Calculated properties

Calculations on orthorhombic Ca1 Mg2 O4 V1 (Cmmm, No. 65) with DFT-r2SCAN (remark: not the ground state) yield a magnetic moment of 3.00 μB per formula unit.

Calculations on tetragonal Al5 As5 Be2 Te5 Zn3 (P4̄, No. 81) with DFT-r2SCAN yield a magnetic moment of 0.00 μB/formula unit.

Calculations on cubic Mg3 O4 Sc1 (Pm3̄m, No. 221) with DFT-r2SCAN yield a total magnetic moment of 0.00 μB/formula unit.

With r2SCAN+rVV10, we obtain for triclinic C₂₂H₃₀N₁₂NiO₈ (P1̄, No. 2) a total magnetic moment of 2.00 μB/formula unit.

Calculations on monoclinic O2 Sb2 Sr3 Te4 (C2/m, No. 12) with r2SCAN+rVV10 yield a total magnetization per formula unit of 0.00 Bohr magnetons.

With DFT-r2SCAN, we obtain for monoclinic Ca3 O4 Sn1 (P2₁/c, No. 14) a total magnetization per formula unit of 0.00 Bohr magnetons.

With DFT-r2SCAN, we obtain for trigonal Al16 Hf15 Ti16 Y1 (P3̄m1, No. 164) a magnetic moment per formula unit of 0.00 μB.

With r2SCAN+rVV10, we obtain for orthorhombic Cu1 Hf1 In1 Se3 (Cmcm, No. 63) a magnetic moment per formula unit of 0.00 μB.

Calculations on Na2MnSnSe4 (I-4) with DFT-HSE06 yield a magnetic moment of 0.00 μB/formula unit.

With DFT-r2SCAN, we obtain for cubic Fe5 Hf1 (F4̄3m, No. 216) a magnetic moment of 11.72 μB per formula unit.

With DFT-PBEsol, we obtain for tetragonal Ba1 Sr1 Te4 (I422, No. 97) a total spin moment of 0.00 μB per formula unit.

With DFT-PBE, we obtain for tetragonal O6 Pb2 Ru1 Ti1 (P4/mmm, No. 123) (remark: doubtful) a net moment per formula unit of 0.43 μB.

With DFT-r2SCAN, we obtain for monoclinic Ni3 O12 Sb2 Sr2 (C2/m, No. 12) a magnetic moment of 0.00 μB per formula unit.

With DFT-PBE, we obtain for orthorhombic Fe8 S1 Se1 Te6 (Amm2, No. 38) (remark: another spin order may be lower) a net moment of 14.95 μB/formula unit.

With HISS, we obtain for rock-salt americium phosphide a total spin moment of 6.00 μB/formula unit.

With r2SCAN+rVV10, we obtain for tetragonal Bi2 Hf4 Zn1 (I4/mmm, No. 139) a magnetic moment of 0.00 μB/formula unit.

Calculations on hexagonal Fe4 Hf1 Zr1 (P6̄m2, No. 187) with RPBE (remark: another spin order may be lower) yield a total magnetic moment of 5.87 μB per formula unit.

With DFT-r2SCAN, we obtain for monoclinic Al4 Au1 Na3 O24 Si8 (P2, No. 3) a total spin moment per formula unit of 0.00 μB.

Calculations on YMn2Ge2 (I4/mmm) with DFT-r2SCAN yield a magnetic moment per formula unit of 0.00 μB.

With HSEsol, we obtain for BaY2Se4 (Cm) a net magnetic moment of 0.00 μB per formula unit.

Calculations on hexagonal Ni12 P7 Sc2 (P6̄, No. 174) with DFT-r2SCAN yield a total magnetization of 0.00 μB per formula unit.

Calculations on cubic As1 Ge14 In1 (F4̄3m, No. 216) with DFT-r2SCAN yield a total magnetic moment of 0.00 μB/formula unit.

With r2SCAN+D3, we obtain for Th3P4-type La₃S₄ a total magnetization of 0.00 μB per formula unit.

Calculations on UNbC2 (R-3m) with DFT-r2SCAN yield a total magnetization of 0.00 μB per formula unit.

With r2SCAN+U, we obtain for rhombohedral Ba1 Ni1 O6 Se2 (R3̄, No. 148) a total magnetization of 0.00 μB per formula unit.

With DFT-r2SCAN, we obtain for hexagonal C3 Sn1 Ti6 (P6₃/mmc, No. 194) a total spin moment of 0.00 μB/formula unit.

Calculations on cubic Cs3 Na1 S1 (Pm3̄m, No. 221) with DFT-PBE yield a magnetic moment per formula unit of 0.00 μB.

Calculations on Er4Ni3Ga (Pmm2) with DFT-r2SCAN (remark: 4f moments left out) yield a total spin moment of 0.00 μB per formula unit.

Calculations on trigonal silicon telluride (Si₂Te₃) (P3̄1m, No. 162) with r2SCAN+D4 yield a net moment per formula unit of 0.00 μB.

Calculations on rock-salt lanthanum phosphide with DFT-r2SCAN yield a total spin moment of 0.00 μB per formula unit.

Calculations on orthorhombic Br1 Cl3 Re1 (Pbca, No. 61) with r2SCAN+rVV10 yield a total spin moment of 0.00 μB/formula unit.

With r2SCAN+rVV10, we obtain for hexagonal cesium lead iodide (CsPbI₃) (P6₃/mmc, No. 194) a magnetic moment per formula unit of 0.00 μB.